| crystal | symmetry | system | functional | S (900 K, doping 1e+18 cm⁻³) [μV/K] | S (900 K, doping 1e+19 cm⁻³) [μV/K] | S (900 K, doping 1e+20 cm⁻³) [μV/K] | S (900 K, doping 1e+21 cm⁻³) [μV/K] |
|---|---|---|---|---|---|---|---|
| LuIrSi | Pnma | holes | HSE06 with spin–orbit coupling | -13 | -13 | -12 | 1 |
| Ba<sub>5</sub>As<sub>2</sub>O<sub>2</sub> | #46 | valence-band holes | HSE06 with spin–orbit coupling | 712 | 514 | 316 | 126 |